{"formula": "tetragonal CoH₅Zr₂", "sg": "P4/ncc, No. 130", "xc": "r2SCAN meta-GGA", "ε″ (interband, 3 eV)": 11, "ε″ (interband, 5 eV)": 5.9}
{"formula": "amorphous Ge₈Sb₃₆Te₅₆", "xc": "r2SCAN+rVV10", "remark": "a learned potential made the glass; this method failed its lab check; its conductivities tend to be low", "100 K thermal conductivity by the Allen-Feldman (AF) method [W/mK]": 0.145, "150 K thermal conductivity by the Allen-Feldman (AF) method [W/mK]": 0.150, "200 K thermal conductivity by the Allen-Feldman (AF) method [W/mK]": 0.153, "250 K thermal conductivity by the Allen-Feldman (AF) method [W/mK]": 0.154, "400 K thermal conductivity by the Allen-Feldman (AF) method [W/mK]": 0.155, "500 K thermal conductivity by the Allen-Feldman (AF) method [W/mK]": 0.155}
{"formula": "CaAg2O4", "sg": "I41/a", "case": "Ag vacancy", "xc": "r2SCAN with HSE06 band edges", "spectral width of the emission at room temperature (e⁻ capture, initial q = +2) [eV]": 0.44}
{"formula": "tetragonal Ag₂Cl₄Zn", "sg": "I4̄, No. 82", "xc": "DFT-LDA", "heat of formation [eV atom⁻¹]": -0.86}
{"formula": "orthorhombic BaRuSi", "sg": "Cmcm, No. 63", "xc": "r2SCAN+rVV10", "magnetic moment per atom [μB per atom]": 0.05}
{"formula": "monoclinic Ag₅NpS₅", "sg": "C2/m, No. 12", "xc": "r2SCAN meta-GGA", "heat of formation [eV atom⁻¹]": -0.56}
{"formula": "8H-ZnS", "sg": "P63mc", "case": "interstitial S", "xc": "r2SCAN with HSE06 band edges", "remark": "further charges may be stable", "(+1/0) donor level above the valence band [eV]": 0.68, "(+1/0) donor level below the conduction band [eV]": 2.71, "(0/-2) transition level above the valence band [eV]": 3.08, "(0/-2) transition level below the conduction band [eV]": 0.30}
{"formula": "tetragonal Co₂IrO₆", "sg": "P4₂/mnm, No. 136", "xc": "r2SCAN+U shifted to the HSE06 gap", "index of refraction at 589 nm for light polarized perpendicular to the c-axis": 4.59, "index of refraction for c-polarized light (589 nm)": 4.96}
{"formula": "rhombohedral AsTe₂Tl", "sg": "R3m, No. 160", "xc": "r2SCAN+rVV10", "computed smallest valence-to-conduction band separation at the same k-point [eV]": 0.69, "computed band gap with SOC [eV]": 0.00, "expt.": "AsTe2Tl (amorphous): optical gap = 0.62 eV (300 K)"}
{"formula": "orthorhombic B₄Co₅Hf₂", "sg": "Fmmm, No. 69", "xc": "r2SCAN meta-GGA", "Co–B nearest-neighbor distance [Å]": 1.93, "Hf–B nearest-neighbor distance [Å]": 2.68}
{"formula": "orthorhombic AgCrHfS₄", "sg": "Imma, No. 74", "xc": "r2SCAN meta-GGA", "density-of-states mass of conduction electrons [mₑ]": 0.64, "effective density of states in the conduction band at room temperature [per cm³]": 1.3e+19, "spacing of the two lowest conduction bands in the spin channel of the CBM [eV]": 0.02, "effective mass of holes [mₑ]": 0.93, "mh* (DOS) [mₑ]": 1.3, "effective DOS Nv (T = 300 K) [per cm³]": 3.8e+19}
{"formula": "monoclinic F₈Sn₂V", "sg": "C2/m, No. 12", "xc": "r2SCAN+U+rVV10", "density [g cm⁻³]": 4.42}